First-principles data

We ran r2SCAN+rVV10 on CeErSe3 (Cmcm, #63) and found that its unit cell volume (20 atoms) is 528.2 Å³. When ZrTi2V6Mn3 (Immm, #71) is calculated with DFT-HSE06, the unit cell volume (Z = 2) is 324.6 Å³. When BiAlRuTe5 (Cm, #8) is calculated with r2SCAN+rVV10, the unit cell volume is 495.7 Å³, the number of formula units Z is 2 and the volume per atom is 30.98 Å³. When Mg3HgS4 (P-43m, #215) is calculated with DFT-HSE06, the unit cell volume is 187.4 Å³ and the number of atoms in the cell is 8. We ran DFT-HSE06 on Na2SrSiO4 (I-42m, #121) and found that its unit cell volume (16 atoms) is 210.2 Å³. We ran PET-OMat-S (machine-learned potential) on CoMn2TiO6 (R3, #146) and found that its unit cell volume (hexagonal axes) is 320.3 Å³, its number of formula units Z is 3 and its volume per atom is 10.68 Å³. We ran DFT-r2SCAN on Y3IrGa3 (Cmcm, #63) and found that its unit cell volume (28 atoms) is 597.5 Å³. When Cu2InS3 (Fdd2, #43) is calculated with r2SCAN+rVV10, the unit cell volume (96 atoms) is 1876 Å³. We ran DFT-r2SCAN on AlB2-type YbB2 and found that its unit cell volume (Z = 1) is 34.68 Å³ and its volume per atom is 11.56 Å³. When SmAlSF4 (P63/mmc) is calculated with r2SCAN+rVV10, the unit cell volume is 190.4 Å³, the number of atoms in the cell is 14 and the volume per atom is 13.60 Å³. When alpha-As2Te3 (C2/m, #12) is calculated with PET-MAD-S 1.6+D3(BJ) (machine-learned potential), the unit cell volume is 585.5 Å³, the number of atoms in the cell is 20 and the volume per atom is 29.28 Å³. When InGaAlBSb4 (Cm, #8) is calculated with DFT-PBE, the unit cell volume (16 atoms) is 453.9 Å³. When Ga2NP (P3m1, #156) is calculated with PET-MAD-S 1.6 (machine-learned potential), the unit cell volume (Z = 4) is 248.4 Å³. When CsNa2P (Fm-3m, #225) is calculated with r2SCAN+rVV10, the unit cell volume (16 atoms) is 424.3 Å³. We ran DFT-PBE on DyMg7 (Pmmn, #59) and found that its unit cell volume is 383.2 Å³ and its number of atoms in the cell is 16. We ran rev-vdW-DF2 on Ta3Mo5 (Cmmm, #65) and found that its unit cell volume (Z = 2) is 261.8 Å³. We ran DFT-r2SCAN on Cu4TeS3 (Pmn2_1, #31) and found that its unit cell volume is 301.8 Å³, its number of formula units Z is 2 and its volume per atom is 18.86 Å³. When PbSn3S4 (R-3m, #166) is calculated with DFT-PBE, the unit cell volume (hexagonal axes) is 611.9 Å³ and the number of formula units Z is 3. When In5AlSb6 (P-4m2) is calculated with DFT-PBEsol, the unit cell volume (Z = 1) is 405.4 Å³ and the volume per atom is 33.78 Å³. When InTe (R3m, #160) is calculated with DFT-HSE06, the unit cell volume (hexagonal axes) is 471.8 Å³, the number of atoms in the cell is 12 and the volume per atom is 39.32 Å³. When Pd6Ag5Bi (Cmmm) is calculated with DFT-r2SCAN, the unit cell volume is 399.3 Å³, the number of formula units Z is 2 and the volume per atom is 16.64 Å³. When Cs2Ca2PAs (P4mm, #99) is calculated with DFT-PBEsol, the unit cell volume (6 atoms) is 207.9 Å³ and the volume per atom is 34.65 Å³. When CsRb3P2Cl10 (Pmm2, #25) is calculated with DFT (LDA), the unit cell volume (16 atoms) is 445.6 Å³ and the volume per atom is 27.85 Å³. We ran Stillinger-Weber (force field) on Cd5HgS5Te (P3m1) and found that its unit cell volume is 314.8 Å³, its number of atoms in the cell is 12 and its volume per atom is 26.23 Å³. We ran DFT-PBEsol on Tl2SBr3Cl3 (Fmm2) and found that its unit cell volume is 959.2 Å³ and its number of formula units Z is 4. We ran DFT-r2SCAN on Sr3Au4 (R-3, #148) and found that its unit cell volume (hexagonal axes, 42 atoms) is 1128 Å³. We ran DFT-HSE06 on HgZnSSe (P2221) and found that its unit cell volume (8 atoms) is 195.3 Å³. We ran DFT-r2SCAN on Y2Pd5Ag (Pbam, #55) and found that its unit cell volume is 279.4 Å³, its number of formula units Z is 2 and its volume per atom is 17.46 Å³. When ScRh3 (Pm-3m, #221) is calculated with PBE0, the unit cell volume (Z = 1) is 58.56 Å³. We ran DFT-PBE on CaC2 (I4/mmm, #139) and found that its unit cell volume (Z = 2) is 96.54 Å³ and its volume per atom is 16.09 Å³. When zinc-blende MgSe (F-43m) is calculated with DFT-r2SCAN, the unit cell volume (8 atoms) is 209.5 Å³. When manganite (MnO(OH)) is calculated with DFT-PBE, the unit cell volume is 139.4 Å³ and the number of atoms in the cell is 16.